| crystal | space group | case | functional | remark | result |
|---|---|---|---|---|---|
| amorphous 85ZrO₂·15HfO₂ | - | - | r²SCAN+rVV10 | a learned potential made the glass | vibrational entropy at 300 K 2.26 k_B per atom; zero-point energy 68.2 meV/atom |
| Mg2Ir3Zn | P63/mmc | - | r²SCAN | - | energy above hull 94 meV/atom; cohesive energy 4.65 eV/atom; states at Fermi level 0.64 per eV per atom; unenhanced Sommerfeld coefficient 9.06 mJ/(mol K²); density 11.96 g/cm³; formation energy with spin-orbit coupling -0.292 eV/atom |
| Ta₂CoAl₃ | #194 | - | PBEsol+DMFT | - | electronic heat capacity coefficient γ 16.116 mJ/(mol K²) |
| ZrTi₂Au | #40 | - | r²SCAN | - | energy above hull 32 meV/atom; cohesive energy 4.97 eV/atom; states at Fermi level 0.70 per eV per atom; unenhanced Sommerfeld coefficient 6.64 mJ/(mol K²); density 8.83 g/cm³; formation energy with spin-orbit coupling -0.385 eV/atom |
| Nd₃Zn₁₁ | #71 | - | r²SCAN | - | energy above hull 11 meV/atom; states at Fermi level 0.46 per eV per atom; unenhanced Sommerfeld coefficient 15.1 mJ/(mol K²); density 7.41 g/cm³ |
| NaEuGeO₄ | #62 | - | r²SCAN | - | vibrational entropy (50 K) 11.2 J/(mol K); vibrational entropy (100 K) 42.0 J/(mol K); vibrational entropy (200 K) 104.3 J/(mol K); vibrational entropy (298 K) 154.7 J/(mol K); vibrational entropy (600 K) 261.1 J/(mol K); vibrational entropy (1000 K) 346.5 J/(mol K) |
| Tl₂Cr₃Te₆ | #12 | - | r²SCAN, harmonic, at constant volume | - | harmonic heat capacity at 298 K by r2SCAN 266 J/(mol K) |
| Ca₃Ir₂Ga₄ | #12 | - | r²SCAN | - | energy above hull 52 meV/atom; cohesive energy 4.18 eV/atom; states at Fermi level 0.39 per eV per atom; unenhanced Sommerfeld coefficient 8.37 mJ/(mol K²); density 6.94 g/cm³; formation energy with spin-orbit coupling -0.635 eV/atom |
| Nb₃W | #225 | - | r²SCAN | - | energy above hull 9 meV/atom; cohesive energy 6.84 eV/atom; states at Fermi level 1.06 per eV per atom; unenhanced Sommerfeld coefficient 9.96 mJ/(mol K²); density 11.07 g/cm³; formation energy with spin-orbit coupling -0.013 eV/atom |
| CaPd₁₂B₄ | #204 | - | r²SCAN | - | energy above hull 68 meV/atom; cohesive energy 4.79 eV/atom; states at Fermi level 0.31 per eV per atom; unenhanced Sommerfeld coefficient 12.4 mJ/(mol K²); density 9.39 g/cm³ |
| amorphous Ge₂₅Sb₁₆Se₅₉ | - | - | r²SCAN+rVV10 | a learned potential made the glass | vibrational entropy at 300 K 5.03 k_B per atom; zero-point energy 25.5 meV/atom |
| SrUS₂F | #129 | - | r²SCAN | - | energy above hull 63 meV/atom; cohesive energy 5.48 eV/atom; states at Fermi level 0.08 per eV per atom; unenhanced Sommerfeld coefficient 0.95 mJ/(mol K²); density 6.05 g/cm³; formation energy with spin-orbit coupling -2.661 eV/atom |
| Ti₂CoCu | #123 | lattice fixed to that of Ti₂CoAu | PBEsol+DMFT | - | electronic heat capacity coefficient γ 20.360 mJ/(mol K²) |
| YCuPH | P4/nmm | - | r²SCAN | - | energy above hull 0.0 meV/atom; cohesive energy 4.38 eV/atom; states at Fermi level 0.03 per eV per atom; unenhanced Sommerfeld coefficient 0.28 mJ/(mol K²); density 5.54 g/cm³ |
| InAl₄As₃Bi₂ | #44 | - | r²SCAN | - | lowest optical phonon at the zone centre (negative if imaginary) 39.57 cm⁻¹; mean linear thermal expansion coefficient at 300 K 4.501 10⁻⁶/K; mean Grüneisen parameter at 300 K 0.565; heat capacity at constant pressure at 300 K 229.1 J/(mol K); entropy at 298.15 K 342.7 J/(mol K) |
| 6H-Ba₃ZnRu₂O₉ | - | - | r²SCAN | - | isochoric heat capacity (50 K) 69 J/(mol K); isochoric heat capacity (100 K) 156 J/(mol K); isochoric heat capacity (200 K) 258 J/(mol K); isochoric heat capacity (298 K) 306 J/(mol K); isochoric heat capacity (600 K) 354 J/(mol K); isochoric heat capacity (1000 K) 366 J/(mol K) |
| FePd₈Zn₂ | #71 | - | r²SCAN | - | energy above hull 76 meV/atom; cohesive energy 3.93 eV/atom; states at Fermi level 0.52 per eV per atom; unenhanced Sommerfeld coefficient 13.6 mJ/(mol K²); density 10.58 g/cm³ |
| Sn3Se2S2 | C2/m | - | r²SCAN+rVV10 | - | vibrational entropy (50 K) 44.8 J/(mol K); vibrational entropy (100 K) 107.8 J/(mol K); vibrational entropy (200 K) 204.4 J/(mol K); vibrational entropy (298 K) 268.8 J/(mol K); vibrational entropy (600 K) 387.8 J/(mol K); vibrational entropy (1000 K) 476.0 J/(mol K) |
| TiRh2In | P4/mmm | - | PBEsol+DMFT | - | electronic heat capacity coefficient γ 6.440 mJ/(mol K²) |
| SrLa₂MgRu | #123 | - | r²SCAN | - | energy above hull 78 meV/atom; cohesive energy 3.68 eV/atom; states at Fermi level 0.64 per eV per atom; unenhanced Sommerfeld coefficient 7.55 mJ/(mol K²); density 4.90 g/cm³ |
| Sr4Rh3O10 | I4/mmm | - | r²SCAN | - | energy above hull 51 meV/atom; cohesive energy 5.00 eV/atom; states at Fermi level 0.56 per eV per atom; unenhanced Sommerfeld coefficient 22.4 mJ/(mol K²); density 6.25 g/cm³ |
| delafossite CuAlO₂ | #166 | element: Cu | r²SCAN, harmonic, at constant volume | - | harmonic heat capacity at 298 K by r2SCAN 70.0 J/(mol K) |
| amorphous Ge₁₂Te₈₈ | - | - | r²SCAN+rVV10 | a learned potential made the glass | vibrational entropy at 300 K 6.06 k_B per atom; zero-point energy 17.6 meV/atom |
| Sc₃PdGa₂ | #123 | - | PBEsol+DMFT | - | electronic heat capacity coefficient γ 5.916 mJ/(mol K²) |